DFT results

Pd3Co2La8 [C2/m] | r2SCAN | distance to the convex hull: 110 meV per atom | E_coh: 4.41 eV atom⁻¹ | Fermi-level density of states: 0.83 per eV per atom | γ_bare: 25.5 mJ/(mol K²) | volumetric mass density: 6.44 g/cc
Pt5Mg [Cmmm] | r2SCAN | distance to the convex hull: 1 meV per atom | E_coh: 5.46 eV atom⁻¹ | Fermi-level density of states: 0.74 per eV per atom | γ_bare: 10.44 mJ/(mol K²) | volumetric mass density: 18.21 g/cc | formation energy with SOC: -0.415 eV atom⁻¹
luzonite Cu3AsS4 | r2SCAN | distance to the convex hull: 22 meV per atom | E_coh: 3.58 eV atom⁻¹ | Fermi-level density of states: 0.03 per eV per atom | γ_bare: 0.64 mJ/(mol K²) | volumetric mass density: 4.51 g/cc [observed: density 4.478 g/cm³ (lusonite, 298 K, mineral, pycnometric)]
InZn3Pt4 [I4/mmm] | r2SCAN | distance to the convex hull: 37 meV per atom | E_coh: 4.29 eV atom⁻¹ | Fermi-level density of states: 0.20 per eV per atom | γ_bare: 3.68 mJ/(mol K²) | volumetric mass density: 15.11 g/cc | formation energy with SOC: -0.558 eV atom⁻¹
Zr2Ta3Si4 [P21/c] | r2SCAN | distance to the convex hull: 0.0 meV per atom | E_coh: 6.86 eV atom⁻¹ | Fermi-level density of states: 0.30 per eV per atom | γ_bare: 6.30 mJ/(mol K²) | volumetric mass density: 9.36 g/cc | formation energy with SOC: -0.867 eV atom⁻¹
AgPd5Mg4 [P4/mmm] | r2SCAN | distance to the convex hull: 13 meV per atom | E_coh: 3.63 eV atom⁻¹ | Fermi-level density of states: 0.29 per eV per atom | γ_bare: 6.9 mJ/(mol K²) | volumetric mass density: 7.78 g/cc
Zn4AuPd3 [P4/mmm] | r2SCAN | distance to the convex hull: 8 meV per atom | E_coh: 3.20 eV atom⁻¹ | Fermi-level density of states: 0.26 per eV per atom | γ_bare: 4.96 mJ/(mol K²) | volumetric mass density: 11.24 g/cc | formation energy with SOC: -0.497 eV atom⁻¹
Al7Zn5Ca [Imm2] | r2SCAN | distance to the convex hull: 69 meV per atom | E_coh: 2.74 eV atom⁻¹ | Fermi-level density of states: 0.37 per eV per atom | γ_bare: 11.3 mJ/(mol K²) | volumetric mass density: 4.28 g/cc